Calculated properties

Calculations on a (11-20) slab of rhombohedral LaRuCo2 (R3m, #160) (thickness t = 6.2 Å) with HSE06 (remark: doubtful: it includes the strain energy of another functional's geometry) yield a specific surface energy of 1.36 J m⁻². Calculations on a (101) slab of orthorhombic InSbTe (Pnma, #62) with r²SCAN+rVV10 yield a specific surface energy of 0.53 J m⁻². Calculations on a (001) slab of orthorhombic NaBa2O (Cmme, #67) with r2SCAN yield a specific surface energy of 0.23 J m⁻². Calculations on the (001) surface of CaHf2Rh3 (P4/mmm) (ending in half a plane of Ca over Rh) with r2SCAN yield a specific surface energy of 0.97 J m⁻². With HSE06, we obtain for the (100) surface of Ti6CN2O3 (C2/m) (19.1 Å film) (remark: doubtful: it includes the strain energy of another functional's geometry) a specific surface energy of 1.46 J m⁻². With r2SCAN, we obtain for a (101) slab of tetragonal Sc5Ir4Ag (P4/mmm, #123) (ScIr-terminated, with ScIr and ScAg beneath) a specific surface energy of 2.22 J m⁻². Calculations on a (0001) slab of takedaite (tricalcium diborate) with r2SCAN yield a specific surface energy of 0.68 J m⁻². Calculations on the (0001) surface of Sb2Se2S (R-3m) with r²SCAN+D4 yield a specific surface energy of 0.13 J m⁻². Calculations on a (100) slab of triclinic Cs4Te3S3 (P1, #1) with r²SCAN+rVV10 yield a specific surface energy of 0.27 J m⁻². With PET-OMat-S (machine-learned potential), we obtain for a (001) slab of tetragonal NiCu (I4_1/amd, #141) (thickness t = 8.7 Å) a specific surface energy of 2.08 J m⁻². With r2SCAN, we obtain for the (211) surface of SrLaAlSiO6 (F-43m) a specific surface energy of 1.30 J m⁻². With r2SCAN, we obtain for a (120) slab of orthorhombic Be3WN4 (Pmn2_1, #31) a specific surface energy of 1.09 J m⁻². Calculations on the (110) surface of Gd2Ge2O7 (C2/m) (5.5 Å film) with HSEsol (remark: doubtful: it includes the strain energy of another functional's geometry) yield a specific surface energy of 1.09 J m⁻². Calculations on a (101) slab of triclinic Bi12RhTa2ReO28 (P1, #1) with r2SCAN (remark: may be polar) yield a specific surface energy of 0.66 J m⁻². With PBEsol, we obtain for a (103) slab of tetragonal VFe (I4/mcm, #140) a specific surface energy of 2.63 J m⁻². With r²SCAN+rVV10, we obtain for the (100) surface of rock-salt CsH (Fm-3m) (ending in CsH over CsH) a specific surface energy of 0.17 J m⁻². With r²SCAN+D4, we obtain for the (001) surface of HfCu (P4/nmm) a specific surface energy of 1.96 J m⁻². Calculations on the (010) surface of La3In2 (Immm) (11.1 Å film) with mBEEF (remark: doubtful: it includes the strain energy of another functional's geometry) yield a specific surface energy of 0.92 J m⁻². Calculations on a (010) slab of orthorhombic barium magnesium tetrafluoride (Cmc2_1, #36) with r2SCAN yield a specific surface energy of 0.37 J m⁻². With PBEsol, we obtain for the (100) surface of BaAuIn2Si (I4mm) (9.2 Å film) a specific surface energy of 0.75 J m⁻². With PBEsol, we obtain for a (10-10) slab of hexagonal WCr2 (P6_3/mmc, #194) (thickness t = 8.2 Å) a specific surface energy of 3.51 J m⁻². With r2SCAN, we obtain for the (101) surface of Li2TiTeO6 (Pnn2) a specific surface energy of 0.91 J m⁻². Calculations on a (0001) slab of hexagonal LiTi5O4 (P6_3/mmc, #194) with r²SCAN+rVV10 yield a specific surface energy of 1.29 J m⁻². Calculations on a (010) slab of orthorhombic MgCd2STe2 (Imm2, #44) (thickness t = 13.2 Å) with PBEsol yield a specific surface energy of 0.27 J m⁻². Calculations on the (031) surface of Cs5RbPtTe2 (Amm2) with r²SCAN+rVV10 (remark: may be polar) yield a specific surface energy of 0.34 J m⁻². Calculations on a (0001) slab of rhombohedral disilicon hexaiodide (R-3, #148) with r2SCAN yield a specific surface energy of 0.02 J m⁻². Calculations on the (210) surface of TaFeGe (Pnma) (no spin) with PBEsol yield a specific surface energy of 2.32 J m⁻². With r2SCAN, we obtain for a (211) slab of cubic K3BaNb4O12 (Im-3m, #229) a specific surface energy of 1.01 J m⁻². With r2SCAN, we obtain for a (100) slab of tetragonal Y3Au2 (P4/mbm, #127) (terminated by a half layer of Y, with Au beneath) a specific surface energy of 1.16 J m⁻². Calculations on the (010) surface of WMoIrAg (Pmm2) (6.7 Å film) with HSE06 (remark: doubtful: it includes the strain energy of another functional's geometry) yield a specific surface energy of 2.28 J m⁻². With r2SCAN, we obtain for a (0001) slab of hexagonal Mn3CoGe2 (P-6m2, #187) a specific surface energy of 1.14 J m⁻². Calculations on a (0001) slab of trigonal ScMgAl2 (P3m1, #156) with r²SCAN+rVV10 yield a specific surface energy of 0.98 J m⁻².